{"compound": "NaHfVSe4", "space_group": "Cm", "method": "r2SCAN+rVV10", "number of 5d electrons per hafnium atom in filled states": 2.7, "number of 3d electrons per vanadium atom in filled states": 3.6, "band center ε_3d − E_VBM of occupied V states [eV]": -1.65, "number of 4p electrons per selenium atom in filled states": 4.7, "band center ε_4p − E_VBM of occupied Se states [eV]": -2.76}
{"compound": "ThAgAsO", "space_group": "P4/nmm", "method": "r2SCAN meta-GGA", "Pugh's ratio B/G": 1.96, "longitudinal acoustic velocity [km s⁻¹]": 4.48, "transverse wave speed cT [km s⁻¹]": 2.47, "average speed of sound [km s⁻¹]": 2.75, "TD [K]": 311, "glass limit of κ_lat [W/(m K)]": 0.75}
{"compound": "CaZnSi2O6 clinopyroxene", "system": "Zn-site vacancy", "method": "DD-RSH-CAM", "remark": "further charges may be stable", "trap level Et − Ev (2+/+) [eV]": 2.18, "trap depth Ec − Et (2+/+) [eV]": 6.14, "trap depth Ec − Et (+/0) [eV]": 5.62, "trap level Et − Ev (0/2-) [eV]": 2.93, "trap depth Ec − Et (0/2-) [eV]": 5.40}
{"compound": "Ca3BN3", "space_group": "P4/mmm", "system": "neutral N-site vacancy, 1c site (0.5, 0.5, 0), under N-rich conditions", "method": "r2SCAN meta-GGA", "formation energy without structural relaxation [eV]": 3.67}
{"compound": "Mn4Rh4Pt5", "space_group": "I4/m", "method": "r2SCAN meta-GGA", "number of 3d electrons per manganese atom in filled states": 5.5, "mean energy of the filled manganese 3d states measured from the Fermi level [eV]": -3.05, "number of 4d electrons per rhodium atom in filled states": 8.3, "mean energy of the filled rhodium 4d states measured from the Fermi level [eV]": -2.67, "number of 5d electrons per platinum atom in filled states": 9.0, "mean energy of the filled platinum 5d states measured from the Fermi level [eV]": -3.64}
{"compound": "BiCu2AlS4", "space_group": "I-42m", "method": "r2SCAN meta-GGA", "number of 3p electrons per sulfur atom in filled states": 4.8, "band center ε_3p − E_VBM of occupied S states [eV]": -3.84}
{"compound": "MgGeP2", "space_group": "I-42d", "system": "interstitial Ge, in the growth that favours it most", "method": "r2SCAN with HSE06 band edges", "defect formation energy at the valence band maximum (q = +2) [eV]": 1.34, "defect formation energy at the valence band maximum (q = +1) [eV]": 2.12}
{"compound": "MgBe2ZnSe4", "space_group": "P-42m", "method": "r2SCAN meta-GGA", "average volume per atom [A^3/atom]": 20.7}
{"compound": "ordered Zr0.75Ti0.25S2", "space_group": "R-3m", "system": "electrons", "method": "r2SCAN + spin-orbit coupling", "remark": "The undoped crystal's own electrons and holes change the coefficient by 10 μV/K or more up to 10¹⁸ per cm³ at 600 K and up to 10¹⁹ at 900 K, and the second set's often at heavier doping and lower temperature too. Those values hang on the gap, and on giving electrons and holes the same relaxation time. r2SCAN usually makes a gap too narrow. HSE06 gives these bands a gap of 1.28 eV", "maximum power factor per unit relaxation time (PF/τ) at 300 K [×10¹⁰ W/(m K² s)]": 13, "maximum power factor per unit relaxation time (PF/τ) at 600 K [×10¹⁰ W/(m K² s)]": 39, "maximum power factor per unit relaxation time (PF/τ) at 900 K [×10¹⁰ W/(m K² s)]": 60}
{"compound": "Nb4C3P", "space_group": "P6_3/mmc", "method": "r2SCAN meta-GGA", "Nb 4d contribution to N(EF) in states per eV per Nb atom": 0.39, "C 2p contribution to N(EF) in states per eV per C atom": 0.067, "P 3p contribution to N(EF) in states per eV per P atom": 0.10}
{"compound": "BaFe2S4", "space_group": "Fddd", "method": "r2SCAN meta-GGA", "crystal density [g cm⁻³]": 3.59, "formation energy with respect to competing phases [meV atom⁻¹]": 6, "atomisation energy per atom [eV per atom]": 4.48}
{"compound": "LiBiSe2", "space_group": "R-3m", "system": "(10-11) surface", "method": "r2SCAN+rVV10", "surface formation energy [J m⁻²]": 0.54}
{"compound": "BaSrMgSi2O7", "space_group": "P2_1", "system": "F dopant on an O site, 2a position with (x, y, z) = (0.24, 0.69, 0.13)", "method": "DD-RSH-CAM", "trap level Et − Ev (+/-) [eV]": 7.10, "trap depth Ec − Et (+/-) [eV]": 1.52}
{"compound": "ordered HgS0.4Se0.4Te0.2", "space_group": "I-4m2", "system": "(100) surface, 8.7 Å slab", "method": "HSE06 hybrid DFT", "theoretical bandgap energy [eV]": 1.17}
{"compound": "OsHBrCl6", "space_group": "P1", "method": "r2SCAN+rVV10", "heat of formation [eV per atom]": -0.51}
{"compound": "CdH10C8O12", "space_group": "P-1", "system": "holes", "method": "r2SCAN + spin-orbit coupling", "maximum power factor per unit relaxation time (PF/τ) at 300 K [×10¹⁰ W/(m K² s)]": 17, "maximum power factor per unit relaxation time (PF/τ) at 600 K [×10¹⁰ W/(m K² s)]": 20, "maximum power factor per unit relaxation time (PF/τ) at 900 K [×10¹⁰ W/(m K² s)]": 18}